DFT results

At the r2SCAN meta-GGA level, Ga9Rh2Sr3 (Immm) shows an elastic stiffness constant C11 of 141 GPa, an elastic stiffness constant C12 of 35.8 GPa, an elastic stiffness constant C13 of 48.2 GPa, an elastic stiffness constant C22 of 51.4 GPa, an elastic stiffness constant C23 of 27.0 GPa and an elastic stiffness constant C33 of 148 GPa.

At the r2SCAN meta-GGA level, Al4IrPtY2 (Amm2) shows an elastic stiffness constant C44 of 39.7 GPa, an elastic stiffness constant C55 of 60.4 GPa and an elastic stiffness constant C66 of 93.9 GPa.

At the r2SCAN meta-GGA level, Bi2Mo3O10(TeO3)2 (C2/c) shows an elastic stiffness constant C44 of 38.1 GPa, an elastic stiffness constant C55 of 33.4 GPa, an elastic stiffness constant C66 of 34.7 GPa, an elastic stiffness constant C15 of 3.6 GPa, an elastic stiffness constant C25 of 11.3 GPa and an elastic stiffness constant C35 of 7.3 GPa.

At the r2SCAN meta-GGA level, Mg2Ag3Zn (Cmmm) shows an elastic stiffness constant C44 of 62.0 GPa, an elastic stiffness constant C55 of 53.7 GPa and an elastic stiffness constant C66 of 14.3 GPa.

At the r2SCAN meta-GGA level, Y2GaSn (P21/m) shows an elastic stiffness constant C11 of 149 GPa, an elastic stiffness constant C12 of 31.4 GPa, an elastic stiffness constant C13 of 41.1 GPa, an elastic stiffness constant C22 of 138 GPa, an elastic stiffness constant C23 of 47.3 GPa and an elastic stiffness constant C33 of 124 GPa.

At the r2SCAN meta-GGA level, P4Sc3Zr (Cmmm) shows an elastic stiffness constant C11 of 210 GPa, an elastic stiffness constant C12 of 40.6 GPa, an elastic stiffness constant C13 of 85.9 GPa, an elastic stiffness constant C22 of 258 GPa, an elastic stiffness constant C23 of 40.1 GPa and an elastic stiffness constant C33 of 212 GPa.

According to r2SCAN meta-GGA, BCuPt3 (C2/m) has an elastic stiffness constant C11 of 329 GPa, an elastic stiffness constant C12 of 179 GPa, an elastic stiffness constant C13 of 126 GPa, an elastic stiffness constant C22 of 313 GPa, an elastic stiffness constant C23 of 131 GPa and an elastic stiffness constant C33 of 315 GPa.

At the r2SCAN meta-GGA level, MgMn6Sn6 (P6/mmm) shows an elastic stiffness constant C11 of 114 GPa, an elastic stiffness constant C12 of 29.3 GPa, an elastic stiffness constant C13 of 32.3 GPa, an elastic stiffness constant C33 of 157 GPa and an elastic stiffness constant C44 of 39.2 GPa.